First-principles data

r2SCAN meta-GGA gives PdRuO4 [P21/c] a mean atoms-in-molecules (AIM) charge on Pd of 1.54 e, a mean atoms-in-molecules (AIM) charge on Ru of 1.97 e and a mean atoms-in-molecules (AIM) charge on O of -0.88 e. r2SCAN+rVV10 gives Br1 K5 O2 [Cmcm, orthorhombic] a mean atoms-in-molecules (AIM) charge on K of 0.78 e, a mean atoms-in-molecules (AIM) charge on O of -1.51 e and a mean atoms-in-molecules (AIM) charge on Br of -0.86 e. r2SCAN+rVV10 predicts that Tl2Sr3Br8 [C2/m] has a mean atoms-in-molecules (AIM) charge on Tl of 0.73 e, a mean atoms-in-molecules (AIM) charge on Sr of 1.58 e and a mean atoms-in-molecules (AIM) charge on Br of -0.78 e. r2SCAN+rVV10 predicts that C₂H₉N₉O [P1̄, triclinic] has a mean atoms-in-molecules (AIM) charge on C of 1.83 e, a mean atoms-in-molecules (AIM) charge on H of 0.47 e, a mean atoms-in-molecules (AIM) charge on O of -1.30 e and a mean atoms-in-molecules (AIM) charge on N of -0.73 e. r2SCAN meta-GGA gives ScZrNiIr intermetallic [F4̄3m, cubic] a mean atoms-in-molecules (AIM) charge on Sc of 1.59 e, a mean atoms-in-molecules (AIM) charge on Zr of 1.60 e, a mean atoms-in-molecules (AIM) charge on Ni of -0.90 e and a mean atoms-in-molecules (AIM) charge on Ir of -2.29 e. r2SCAN meta-GGA predicts that C1 N2 O3 Sc6 [C2/m, monoclinic] has a mean atoms-in-molecules (AIM) charge on Sc of 1.78 e, a mean atoms-in-molecules (AIM) charge on C of -2.21 e, a mean atoms-in-molecules (AIM) charge on O of -1.52 e and a mean atoms-in-molecules (AIM) charge on N of -1.95 e. r2SCAN meta-GGA predicts that Pd₄PtAu₄ intermetallic [I4/mmm, tetragonal] has a mean atoms-in-molecules (AIM) charge on Pd of 0.09 e, a mean atoms-in-molecules (AIM) charge on Pt of -0.15 e and a mean atoms-in-molecules (AIM) charge on Au of -0.05 e. r2SCAN+U predicts that Ba₂FeO₄ (barium iron oxide) [P2₁/c, monoclinic] has a mean atoms-in-molecules (AIM) charge on Ba of 1.59 e, a mean atoms-in-molecules (AIM) charge on Fe of 1.75 e and a mean atoms-in-molecules (AIM) charge on O of -1.23 e.